{"formula": "trigonal B1 Ga1 P2", "sg": "P3m1", "xc": "PBEsol+D3(BJ)", "lowest optical phonon frequency at Γ (imaginary shown as negative) [cm^-1]": 103.1}
{"formula": "cubic Au1 Cs1", "sg": "Pm-3m", "case": "ε_[001] = -2.4%, uniaxial", "xc": "PBEsol", "lowest optical phonon frequency at Γ (imaginary shown as negative) [cm^-1]": 60.17}
{"formula": "trigonal Se2 Zr1", "sg": "P-3m1", "xc": "GFN1-xTB (tight binding)", "remark": "doubtful: it relaxed to a cell whose proportions differ from the given one's by over 8%", "lowest optical phonon frequency at Γ (imaginary shown as negative) [cm^-1]": 130.2}
{"formula": "spinel CdAl2S4", "xc": "PBEsol", "lowest optical phonon frequency at Γ (imaginary shown as negative) [cm^-1]": 96.40, "orientation-averaged phonon thermal conductivity at room temperature [W/m·K]": 7.957, "Tr(κL)/3 at room temperature with zero isotopic mass variance [W/m·K]": 8.049}
{"formula": "trigonal P2 Sr1 Zn2", "sg": "P-3m1", "xc": "PBEsol", "lowest optical phonon frequency at Γ (imaginary shown as negative) [cm^-1]": 82.80, "orientation-averaged phonon thermal conductivity at room temperature [W/m·K]": 8.708, "in-plane (⊥ c) lattice thermal conductivity at room temperature [W/m·K]": 10.16, "c-axis lattice thermal conductivity at room temperature [W/m·K]": 5.805, "Tr(κL)/3 at room temperature with zero isotopic mass variance [W/m·K]": 9.217}
{"formula": "I2 Mg1", "case": "two-dimensional crystal, uniaxially strained in-plane by +1.6%, normal to a shortest lattice vector, remaining dimensions unchanged", "xc": "vdW-DF-cx", "lowest optical phonon frequency at Γ (imaginary shown as negative) [cm^-1]": 62.50}
{"formula": "tetragonal Al1 Cu2 Ti1", "sg": "P4mm", "xc": "PET-OMAD-S (machine-learned potential)", "lowest optical phonon frequency at Γ (imaginary shown as negative) [cm^-1]": 171.2}
{"formula": "trigonal Cs1 I2 Tl1", "sg": "P-3m1", "xc": "PBEsol", "lowest optical phonon frequency at Γ (imaginary shown as negative) [cm^-1]": 32.73}